compound & symmetry & method & result \\
\hline
AgLuBaSe$_2$S & Cmcm, No. 63 & r2SCAN+rVV10 & principal component of the electric field gradient at the silver site -1.04 ×10²¹ V/m²; asymmetry parameter η of the Ag EFG tensor 0.20; principal component of the electric field gradient at the barium site 1.75 ×10²¹ V/m²; asymmetry parameter η of the Ba EFG tensor 0.73; magnitude of the Ba quadrupole coupling constant 9.97 MHz; highest-frequency Ba NQR line 5.41 MHz \\
SnBaRb$_2$Te$_4$ & I-42m, No. 121 & r2SCAN+rVV10 & principal component of the electric field gradient at the rubidium site -4.25 ×10²¹ V/m²; asymmetry parameter η of the Rb EFG tensor 0.13; magnitude of the Rb quadrupole coupling constant 13.7 MHz; highest-frequency Rb NQR line 6.88 MHz; principal component of the electric field gradient at the barium site -9.70 ×10²¹ V/m²; asymmetry parameter η of the Ba EFG tensor 0.00 \\
Cu$_3$TeS$_3$Cl & R3m, No. 160 & r2SCAN & principal component of the electric field gradient at the sulfur site 16.7 ×10²¹ V/m²; asymmetry parameter η of the S EFG tensor 0.33; magnitude of the S quadrupole coupling constant 28.1 MHz; highest-frequency S NQR line 14.3 MHz; principal component of the electric field gradient at the chlorine site -7.94 ×10²¹ V/m²; asymmetry parameter η of the Cl EFG tensor 0.00 \\
LaMgInSn & Pmmm & r2SCAN & principal component of the electric field gradient at the lanthanum site -2.99 ×10²¹ V/m²; asymmetry parameter η of the La EFG tensor 0.60; magnitude of the La quadrupole coupling constant 14.9 MHz; highest-frequency La NQR line 3.07 MHz; principal component of the electric field gradient at the magnesium site 0.53 ×10²¹ V/m²; asymmetry parameter η of the Mg EFG tensor 0.63 \\
K3TaPo2Se2 & Fmm2 & r2SCAN+rVV10 & principal component of the electric field gradient at the selenium site -2.98 ×10²¹ V/m²; asymmetry parameter η of the Se EFG tensor 0.63 \\
NpCe$_3$Sr$_3$N$_8$ & R-3m, No. 166 & r2SCAN & principal component of the electric field gradient at the strontium site -8.77 ×10²¹ V/m²; asymmetry parameter η of the Sr EFG tensor 0.40; magnitude of the Sr quadrupole coupling constant 64.7 MHz; highest-frequency Sr NQR line 10.6 MHz \\
SiAs$_2$ & C2/m, No. 12 & r2SCAN+rVV10 & principal component of the electric field gradient at the silicon site -0.79 ×10²¹ V/m²; asymmetry parameter η of the Si EFG tensor 0.92 \\
VCu$_2$Ba$_2$F$_{12}$ & P-1, No. 2 & r2SCAN+U & principal component of the electric field gradient at the barium site -4.86 ×10²¹ V/m²; asymmetry parameter η of the Ba EFG tensor 0.52; magnitude of the Ba quadrupole coupling constant 27.7 MHz; highest-frequency Ba NQR line 14.5 MHz; principal component of the electric field gradient at the copper site 20.4 ×10²¹ V/m²; asymmetry parameter η of the Cu EFG tensor 0.90 \\
FeLaSrO$_4$ & I4mm, No. 107 & r2SCAN+U & principal component of the electric field gradient at the strontium site -5.77 ×10²¹ V/m²; asymmetry parameter η of the Sr EFG tensor 0.00; magnitude of the Sr quadrupole coupling constant 42.6 MHz; highest-frequency Sr NQR line 7.10 MHz; principal component of the electric field gradient at the lanthanum site -12.9 ×10²¹ V/m²; asymmetry parameter η of the La EFG tensor 0.00 \\
C$_{28}$H$_{28}$N$_2$O$_8$ & P-1, No. 2 & r2SCAN+rVV10 & principal component of the electric field gradient at the nitrogen site -7.05 ×10²¹ V/m²; asymmetry parameter η of the N EFG tensor 0.09; magnitude of the N quadrupole coupling constant 3.48 MHz; highest-frequency N NQR line 2.69 MHz \\
InNiPr & P-62m, No. 189 & r2SCAN & principal component of the electric field gradient at the indium site 1.67 ×10²¹ V/m²; asymmetry parameter η of the In EFG tensor 0.82; magnitude of the In quadrupole coupling constant 31.2 MHz; highest-frequency In NQR line 4.90 MHz \\
NpAg$_2$K$_3$Cl$_9$ & P-3m1, No. 164 & r2SCAN+U & principal component of the electric field gradient at the silver site 0.95 ×10²¹ V/m²; asymmetry parameter η of the Ag EFG tensor 0.06 \\
WMgLa$_2$O$_6$ & P-1, No. 2 & r2SCAN+U & principal component of the electric field gradient at the lanthanum site -12.5 ×10²¹ V/m²; asymmetry parameter η of the La EFG tensor 0.83; magnitude of the La quadrupole coupling constant 62.1 MHz; highest-frequency La NQR line 12.3 MHz; principal component of the electric field gradient at the magnesium site 0.71 ×10²¹ V/m²; asymmetry parameter η of the Mg EFG tensor 0.63 \\
CaAgSe$_2$O$_8$ & C2/m, No. 12 & r2SCAN & principal component of the electric field gradient at the silver site 15.1 ×10²¹ V/m²; asymmetry parameter η of the Ag EFG tensor 0.23; principal component of the electric field gradient at the calcium site -2.91 ×10²¹ V/m²; asymmetry parameter η of the Ca EFG tensor 0.09; magnitude of the Ca quadrupole coupling constant 2.88 MHz; highest-frequency Ca NQR line 0.616 MHz \\
GaF$_3$ & Fd-3m, No. 227 & r2SCAN & principal component of the electric field gradient at the gallium site -0.90 ×10²¹ V/m²; asymmetry parameter η of the Ga EFG tensor 0.00; magnitude of the Ga quadrupole coupling constant 3.71 MHz; highest-frequency Ga NQR line 1.86 MHz; principal component of the electric field gradient at the fluorine site 14.1 ×10²¹ V/m²; asymmetry parameter η of the F EFG tensor 0.28 \\
bonshtedtite (Na$_3$FeCO$_7$P) & - & r2SCAN+U & principal component of the electric field gradient at the iron site 16.7 ×10²¹ V/m²; asymmetry parameter η of the Fe EFG tensor 0.33; principal component of the electric field gradient at the carbon site 3.06 ×10²¹ V/m²; asymmetry parameter η of the C EFG tensor 0.05; principal component of the electric field gradient at the phosphorus site -0.74 ×10²¹ V/m²; asymmetry parameter η of the P EFG tensor 0.72 \\